First-principles data

We ran r²SCAN+rVV10 on CuCa2Sb2 in Cmc2_1, orthorhombic and found that its Re εr at 633 nm wavelength is 6.3 and its imaginary part of the dielectric constant at a wavelength of 633 nm is 3.2.
We ran r²SCAN+rVV10 on Bi8Au2Rh3 in Cmmm, orthorhombic and found that its Re εr at 633 nm wavelength is -4.4 and its imaginary part of the dielectric constant at a wavelength of 633 nm is 24.
When InAgMg14 in P4/mmm, tetragonal is calculated with DFT (r2SCAN), the Re εr at 633 nm wavelength is -31 and the imaginary part of the dielectric constant at a wavelength of 633 nm is 10.
We ran DFT (r2SCAN) on ScRu2GaC in Cmcm and found that its Re εr at 633 nm wavelength is 4.2 and its imaginary part of the dielectric constant at a wavelength of 633 nm is 23.
When AlCuTb in P-62m, hexagonal is calculated with DFT (r2SCAN), the Re εr at 633 nm wavelength is 0.01 and the imaginary part of the dielectric constant at a wavelength of 633 nm is 19.
When Bi2Sc4PSe in P2/m, monoclinic is calculated with DFT (r2SCAN), the Re εr at 633 nm wavelength is 8.8 and the imaginary part of the dielectric constant at a wavelength of 633 nm is 13.
We ran DFT (r2SCAN) on Zn2RhLa5 in Pbam, orthorhombic and found that its Re εr at 633 nm wavelength is -6.0 and its imaginary part of the dielectric constant at a wavelength of 633 nm is 19.
When Sn2Pd3Se2 in R-3m, rhombohedral is calculated with DFT (r2SCAN), the Re εr at 633 nm wavelength is 2.0 and the imaginary part of the dielectric constant at a wavelength of 633 nm is 23.